DFT results

Within HSE06 + SOC, conduction-band electrons in ullmannite-type IrBiSe is found to have a highest power factor over relaxation time (with a coefficient of at least 100 microvolt per K, 300 K) of 13 ×10¹⁰ W/(m K² s).
Within r2SCAN + SOC, p-type carriers in In2CdCu2Se5 (Cm) (remark: The undoped crystal's own electrons and holes change the coefficient by 10 μV/K or more up to 10¹⁹ per cm³ at 300 K, up to 10²⁰ at 600 K and up to 10²⁰ at 900 K, and the second set's often at heavier doping and lower temperature too. Those values, of which some even have their sign reversed, hang on the gap, and on giving electrons and holes the same relaxation time. r2SCAN can close a real gap. HSE06 gives these bands a gap of 0.58 eV) is found to have a highest power factor over relaxation time (300 K) of 5.4 ×10¹⁰ W/(m K² s), a highest power factor over relaxation time (600 K) of 13 ×10¹⁰ W/(m K² s) and a highest power factor over relaxation time (900 K) of 25 ×10¹⁰ W/(m K² s).
Within r2SCAN + SOC, conduction-band electrons in TlBr2 (Pnna) is found to have a highest power factor over relaxation time (with a coefficient of at least 100 microvolt per K, 300 K) of 3.3 ×10¹⁰ W/(m K² s).
Within r2SCAN + SOC, conduction-band electrons in wurtzite BeSe is found to have a highest power factor over relaxation time (300 K) of 48 ×10¹⁰ W/(m K² s), a highest power factor over relaxation time (600 K) of 130 ×10¹⁰ W/(m K² s) and a highest power factor over relaxation time (900 K) of 200 ×10¹⁰ W/(m K² s).
Within r2SCAN + SOC, conduction-band electrons in AlGa3N4 (Cm) is found to have a highest power factor over relaxation time (300 K) of 1.9 ×10¹⁰ W/(m K² s), a highest power factor over relaxation time (600 K) of 5.3 ×10¹⁰ W/(m K² s) and a highest power factor over relaxation time (900 K) of 9.5 ×10¹⁰ W/(m K² s).
Within r2SCAN + SOC, conduction-band electrons in VTaO5 (Pnma) is found to have a highest power factor over relaxation time (300 K) of 5.0 ×10¹⁰ W/(m K² s), a highest power factor over relaxation time (600 K) of 13 ×10¹⁰ W/(m K² s) and a highest power factor over relaxation time (900 K) of 21 ×10¹⁰ W/(m K² s).
Conduction-band electrons in 3C-SiC was studied in r2SCAN + SOC, where its highest power factor over relaxation time (300 K) equals 7.8 ×10¹⁰ W/(m K² s), its highest power factor over relaxation time (600 K) equals 21 ×10¹⁰ W/(m K² s) and its highest power factor over relaxation time (900 K) equals 39 ×10¹⁰ W/(m K² s).
Conduction-band electrons in beta-tridymite SiO2 (P63/mmc) was studied in r2SCAN + SOC, where its highest power factor over relaxation time (300 K) equals 3.4 ×10¹⁰ W/(m K² s), its highest power factor over relaxation time (600 K) equals 9.2 ×10¹⁰ W/(m K² s) and its highest power factor over relaxation time (900 K) equals 17 ×10¹⁰ W/(m K² s).
Within HSE06 + SOC, holes in La2ZrO5 (Pnma) is found to have a highest power factor over relaxation time (300 K) of 10 ×10¹⁰ W/(m K² s).
Within r2SCAN + SOC, conduction-band electrons in NbCuS3 (Pnma) (remark: The undoped crystal's own electrons and holes change the coefficient by 10 μV/K or more up to 10¹⁹ per cm³ at 600 K and up to 10²⁰ at 900 K, and the second set's often at heavier doping and lower temperature too. Those values, of which some even have their sign reversed, hang on the gap, and on giving electrons and holes the same relaxation time. r2SCAN usually makes a gap too narrow) is found to have a highest power factor over relaxation time (300 K) of 11 ×10¹⁰ W/(m K² s), a highest power factor over relaxation time (600 K) of 23 ×10¹⁰ W/(m K² s) and a highest power factor over relaxation time (900 K) of 33 ×10¹⁰ W/(m K² s).
Within r2SCAN + SOC, conduction-band electrons in CrB-type SrGe (remark: The undoped crystal's own electrons and holes change the coefficient by 10 μV/K or more up to 10²¹ per cm³ at 300 K, up to 10²¹ at 600 K and up to 10²¹ at 900 K, and the second set's often at heavier doping and lower temperature too. Those values hang on the overlap, and on giving electrons and holes the same relaxation time. r2SCAN can close a real gap) is found to have a highest power factor over relaxation time (300 K) of 0.41 ×10¹⁰ W/(m K² s), a highest power factor over relaxation time (600 K) of 2.5 ×10¹⁰ W/(m K² s) and a highest power factor over relaxation time (900 K) of 7.1 ×10¹⁰ W/(m K² s).
Within r2SCAN + SOC, electrons in Na2B2O4(OH)4·6H2O (P-1) is found to have a highest power factor over relaxation time (300 K) of 7.3 ×10¹⁰ W/(m K² s), a highest power factor over relaxation time (600 K) of 15 ×10¹⁰ W/(m K² s) and a highest power factor over relaxation time (900 K) of 19 ×10¹⁰ W/(m K² s).